r2SCAN meta-GGA predicts that Y2VMoSi2C (Cm, monoclinic) has a 46 component of the elastic stiffness tensor in Voigt notation of 6.8 GPa.

r2SCAN+rVV10 gives BaSi2S5 (Fd-3m, cubic) a 11 component of the elastic stiffness tensor in Voigt notation of 70.0 GPa, a 12 component of the elastic stiffness tensor in Voigt notation of 18.4 GPa and a 44 component of the elastic stiffness tensor in Voigt notation of 12.0 GPa.

r2SCAN meta-GGA gives LiPtCu6 (Fm-3m, cubic) a net spin moment of 0.0 Bohr magnetons per atom.

HSE06 hybrid DFT gives a native La interstitial in perovskite LaTmO3 (remark: further charges may be stable; 4f levels left out) a (-/3-) level relative to the valence band maximum of 5.74 eV and a (-/3-) level's depth below the conduction band minimum of 0.71 eV.

When CuCl (F-43m) is measured, the density is 4.14 g/cm³ (γ, zincblende) and the cohesive energy is 3.1 eV per atom (four-coordinate structure). r2SCAN+rVV10 gives zinc-blende CuCl (F-43m) a ρ_calc of 4.36 g/cc and an E_coh per atom of 3.30 eV/atom.

HSE06 hybrid DFT gives Li2Ti4O9 (P-3c1) a computed E_g^dir of 4.77 eV, a ρ_calc of 3.87 g/cc and an energy relative to competing phases of 14 meV atom⁻¹.

r2SCAN + SOC gives CaMgO2 (Pmmn) a r²SCAN energy gap with spin-orbit interaction of 5.08 eV.

r2SCAN meta-GGA gives GaAlB2P4 (Amm2, orthorhombic) a V/N of 16 Å³/atom.

r2SCAN meta-GGA predicts that NiPt3Ge4 (Pm, monoclinic) has a 46 component of the elastic stiffness tensor in Voigt notation of -4.9 GPa.

r2SCAN+rVV10 predicts that C13H5ClO9Ru3 (P-1) has an electric field gradient (EFG) V_zz at chlorine nuclei of -15.2 ×10²¹ V/m², an EFG asymmetry parameter η at the Cl site of 0.49, a magnitude of the Cl quadrupole coupling constant of 30.1 MHz and a Cl NQR frequency ν_NQR (highest line) of 15.6 MHz.

HSE06 hybrid DFT predicts that Mo3Co4Sn2 (P-3m1, trigonal) (remark: doubtful) has an enthalpy of formation of 0.1 eV/atom.

HSE06 hybrid DFT gives CdHfO3 (Cmcm) (on the lattice of CaHfO3) (remark: without LO-TO splitting) a top zone-centre optical mode of 693 1/cm.